Calculated properties

crystal & symmetry & case & method & cubic anharmonic force as a percentage of the harmonic force at classical thermal displacements & 100 × τ$_{4ph}$⁻¹/τ$_{total}$⁻¹ for heat-carrying modes & tunnelling contribution as a percentage of thermal conductivity \\
\hline
orthorhombic strontium manganese titanium oxide Sr$_4$MnTiO$_8$ & #65 & 300 K & r2SCAN+U & 13 & 7 & 6 \\